Simulation summary

r2SCAN run on Ba6PtRu2O12Cl2 (space group P-3m1), at 300 K finished: lattice thermal conductivity κ_L in the a direction = 1.3 W/m·K, b-direction phonon thermal conductivity k_ph = 1.3 W/m·K, κ_L,c = 0.69 W/m·K
r²SCAN+U run on cubic CsMnF3 (remark: without LO-TO splitting) finished: ω_max(Γ) = 309 cm⁻¹
r²SCAN + SOC run on BaPdSi (space group P213), holes in the valence band (remark: The undoped crystal's own electrons and holes change the coefficient by 10 μV/K or more up to 10²¹ per cm³ at 300 K, up to 10²¹ at 600 K and up to 10²¹ at 900 K, and the second set's often at heavier doping and lower temperature too. Those values hang on the overlap, and on giving electrons and holes the same relaxation time. HSE06 gives these bands no gap) finished: S at carrier concentration 1e+18 cm⁻³ and T = 900 K = 24 μV/K, S at carrier concentration 1e+19 cm⁻³ and T = 900 K = 24 μV/K, S at carrier concentration 1e+20 cm⁻³ and T = 900 K = 25 μV/K, S at carrier concentration 1e+21 cm⁻³ and T = 900 K = 29 μV/K
r2SCAN run on AgAlMo2O8 (space group C2/c) finished: convex hull distance ΔE_hull = 1 meV per atom, cohesive energy per atom = 5.50 eV per atom, density = 4.45 g/cc
r²SCAN+U run on BiFeIn2O6 (space group R3), at 300 K finished: a-axis lattice thermal conductivity of a single 100 nm grain = 2.7 W/m·K, b-axis lattice thermal conductivity of a single 100 nm grain = 2.7 W/m·K, lattice contribution to the thermal conductivity along c within one grain of size 100 nm = 2.5 W/m·K
LDA run on RbTiBr3 (space group P63/mmc), under biaxial strain of -2.4% in the (11-20) plane, other dimensions fixed finished: magnetic moment = 0.23 Bohr magnetons per atom
LAK run on HfMn4Zn (space group F-43m) finished: DOS near E_F (about ±0.4 eV) = 1.059 states/eV per atom
r²SCAN+rVV10 run on Cs4Ag2BiSb (space group Amm2) finished: zz component of the Ag electric-field-gradient tensor in its principal axis system = -19.7 ×10²¹ V/m², quadrupole asymmetry parameter for silver = 0.03, zz component of the Bi electric-field-gradient tensor in its principal axis system = -25.3 ×10²¹ V/m², quadrupole asymmetry parameter for bismuth = 0.57, magnitude of C_Q(Bi) = 258 MHz, highest nuclear quadrupole resonance frequency of bismuth = 41.9 MHz
r²SCAN+rVV10 run on cubic PbS(100)/tetragonal BaHfN2(001) finished: work of separation = 1.01 J m-2, shortest nearest-neighbour distance across the interface = 2.93 Å, interface dipole (ID) = 2.63 eV
HSE06 run on FrCo5Se8 (space group C2/m) finished: calculated band gap = 0.41 eV
r²SCAN+SOC run on ordered In0.5Ga0.5As0.75Sb0.25 (space group Pmm2), Ge_Ga center (next to 4 As), 1 out of 8 (remark: doubtful: the k-mesh, or the interpolation on it, may be too coarse) finished: ΔE_sub = 1.21 eV
r2SCAN run on ordered Cd0.375Zn0.625S0.25Te0.75 (space group Cm), neutral V_Cd center (next to 4 Te), 32-atom supercell finished: mean outward displacement of first-shell atoms from the defect site = -0.262 Å, maximum atomic displacement in the host lattice = 0.373 Å
r2SCAN run on NaCe2(PO4)3 (space group Cc) finished: convex hull distance ΔE_hull = 0.0 meV per atom, cohesive energy per atom = 5.86 eV per atom, density = 4.28 g/cc
HSE06 run on ordered K1.5Li0.5CdH4 (space group P-3m1) finished: calculated smallest valence-to-conduction band separation at the same k-point = 5.12 eV, calculated band gap with SOC = 4.75 eV
vdW-DF3-opt2 run on gahnite (ZnAl2O4) finished: ΔH_f = -2.84 eV per atom; vs experiment: formation enthalpy = -2071.1 kJ/mol (cubic, 298 K)
WC run on ordered BaZn0.5Cd1.5O3 (space group C2) finished: calculated band gap = 0.55 eV
r²SCAN with HSE06 band edges run on KCa4(BO3)3 (space group Ama2), O_i center (remark: further charges may be stable) finished: E_ZPL (electron capture, initial charge 0) = 4.02 eV, E_rel (e⁻ capture at q = 0) = 4.49 eV
r²SCAN+rVV10 run on Ba3Mn2S6 (space group I4/mmm) finished: cell volume per atom = 25.1 A^3/atom
r2SCAN run on Rh2Al5 (space group P63/mmc) finished: phonon energy at 50% accumulation of the 77 K electrical resistivity = 18 meV
r2SCAN run on La2ScPd9 (space group P4/mmm) finished: interband ε_2 at 3 eV = 18, interband ε_2 at 5 eV = 11
r²SCAN+rVV10 run on P63/mmc Mg(0001) on P-3m1 Li2CeN2(0001) finished: shortest nearest-neighbour distance across the interface = 2.16 Å, interface dipole (ID) = 2.14 eV
r2SCAN run on Co3NiGa2 (space group P-3m1) finished: density = 9.146 g/cc, average nearest-neighbor distance = 2.423 Å, lattice parameter a = 3.990 Å, unit cell dimension c = 4.937 Å, mean Co-site bond distance (CN = 14) = 2.614 Å
r²SCAN+rVV10 run on ordered Cd0.25Hg0.25Zn0.5S0.75Se0.25 (space group Cm) finished: conduction-band effective mass = 0.13 m_0
r²SCAN+rVV10 run on C12H20N6O8S2Zn (space group C2/m) finished: calculated smallest valence-to-conduction band separation at the same k-point = 2.27 eV